First-principles data

Within DFT (r2SCAN), FeSi2Ti2 (C2/m, monoclinic) is found to have a ΔE_hull of 60 meV/atom, a cohesion energy of 5.32 eV atom⁻¹, a density of states at the Fermi energy of 0.42 per eV per atom, a γ_band of 5.00 mJ/(mol K²) and a ρ of 4.94 g/cm^3.
La5Ni2Cu (I4/mcm) was studied in DFT (r2SCAN), where its ΔE_hull equals 55 meV/atom, its cohesion energy equals 4.25 eV atom⁻¹, its density of states at the Fermi energy equals 0.87 per eV per atom, its γ_band equals 16.40 mJ/(mol K²) and its ρ equals 6.90 g/cm^3.
Within DFT (r2SCAN), Mn2ScSn2 (I4/mmm, tetragonal) is found to have a ΔE_hull of 163 meV/atom, a cohesion energy of 3.55 eV atom⁻¹, a density of states at the Fermi energy of 0.48 per eV per atom, a γ_band of 5.60 mJ/(mol K²), a ρ of 6.11 g/cm^3 and a SOC-corrected formation energy of -0.151 eV atom⁻¹.
Ni4PdAu (F-43m) was studied in DFT (r2SCAN), where its ΔE_hull equals 126 meV/atom, its cohesion energy equals 4.27 eV atom⁻¹, its density of states at the Fermi energy equals 0.89 per eV per atom, its γ_band equals 12.54 mJ/(mol K²), its ρ equals 12.02 g/cm^3 and its SOC-corrected formation energy equals 0.081 eV atom⁻¹.
Au8Ca3Ge3 (C2/m, monoclinic) was studied in DFT (r2SCAN), where its ΔE_hull equals 36 meV/atom, its cohesion energy equals 3.75 eV atom⁻¹, its density of states at the Fermi energy equals 0.36 per eV per atom, its γ_band equals 12.0 mJ/(mol K²), its ρ equals 11.2 g/cm^3 and its SOC-corrected formation energy equals -0.521 eV atom⁻¹.
Al10MgRu2 (Cmcm, orthorhombic) was studied in DFT (r2SCAN), where its ΔE_hull equals 9 meV/atom, its cohesion energy equals 4.23 eV atom⁻¹, its density of states at the Fermi energy equals 0.25 per eV per atom, its γ_band equals 7.7 mJ/(mol K²) and its ρ equals 3.99 g/cm^3.
BPd2Pt (Pmmn, orthorhombic) was studied in DFT (r2SCAN), where its ΔE_hull equals 22 meV/atom, its cohesion energy equals 5.26 eV atom⁻¹, its density of states at the Fermi energy equals 0.36 per eV per atom, its γ_band equals 3.40 mJ/(mol K²), its ρ equals 13.1 g/cm^3 and its SOC-corrected formation energy equals -0.229 eV atom⁻¹.
Within DFT (r2SCAN), Rh3Sn (P6_3/mmc, hexagonal) is found to have a ΔE_hull of 21 meV/atom, a cohesion energy of 5.16 eV atom⁻¹, a density of states at the Fermi energy of 0.79 per eV per atom, a γ_band of 7.44 mJ/(mol K²), a ρ of 11.74 g/cm^3 and a SOC-corrected formation energy of -0.264 eV atom⁻¹.
Within DFT (r2SCAN), IrP4 (P2_1/c, monoclinic) is found to have a ΔE_hull of 103 meV/atom, a cohesion energy of 4.63 eV atom⁻¹, a density of states at the Fermi energy of 0.14 per eV per atom, a γ_band of 1.65 mJ/(mol K²), a ρ of 6.72 g/cm^3 and a SOC-corrected formation energy of -0.488 eV atom⁻¹.
Au3La2Si (Pmm2, orthorhombic) was studied in DFT (r2SCAN), where its ΔE_hull equals 28 meV/atom, its cohesion energy equals 4.68 eV atom⁻¹, its density of states at the Fermi energy equals 0.65 per eV per atom, its γ_band equals 9.12 mJ/(mol K²), its ρ equals 10.38 g/cm^3 and its SOC-corrected formation energy equals -0.913 eV atom⁻¹.
Ag2O3Sr (Pmmn, orthorhombic) was studied in DFT (r2SCAN), where its ΔE_hull equals 73 meV/atom, its cohesion energy equals 3.81 eV atom⁻¹, its density of states at the Fermi energy equals 0.24 per eV per atom, its γ_band equals 3.36 mJ/(mol K²) and its ρ equals 6.33 g/cm^3.
Within DFT (r2SCAN), Hf2S4Ti (C2/m, monoclinic) is found to have a ΔE_hull of 55 meV/atom, a cohesion energy of 5.85 eV atom⁻¹, a density of states at the Fermi energy of 0.35 per eV per atom, a γ_band of 5.81 mJ/(mol K²), a ρ of 6.68 g/cm^3 and a SOC-corrected formation energy of -1.674 eV atom⁻¹.
Au2GaY (R-3m, rhombohedral) was studied in DFT (r2SCAN), where its ΔE_hull equals 77 meV/atom, its cohesion energy equals 4.14 eV atom⁻¹, its density of states at the Fermi energy equals 0.38 per eV per atom, its γ_band equals 3.56 mJ/(mol K²), its ρ equals 11.42 g/cm^3 and its SOC-corrected formation energy equals -0.698 eV atom⁻¹.
Pd2PtSn4 (R-3m, rhombohedral) was studied in DFT (r2SCAN), where its ΔE_hull equals 24 meV/atom, its cohesion energy equals 4.30 eV atom⁻¹, its density of states at the Fermi energy equals 0.32 per eV per atom, its γ_band equals 5.39 mJ/(mol K²), its ρ equals 9.88 g/cm^3 and its SOC-corrected formation energy equals -0.438 eV atom⁻¹.
Within r2SCAN+rVV10, Y6Sb3TeSe2 (C2/m) is found to have a ΔE_hull of 21 meV/atom, a cohesion energy of 5.18 eV atom⁻¹, a density of states at the Fermi energy of 0.36 per eV per atom, a γ_band of 10.2 mJ/(mol K²), a ρ of 5.96 g/cm^3 and a SOC-corrected formation energy of -1.651 eV atom⁻¹.
Within DFT (r2SCAN), AlCoFeGe (P4mm, tetragonal) is found to have a ΔE_hull of 178 meV/atom, a cohesion energy of 4.33 eV atom⁻¹, a density of states at the Fermi energy of 0.22 per eV per atom, a γ_band of 2.08 mJ/(mol K²) and a ρ of 7.76 g/cm^3.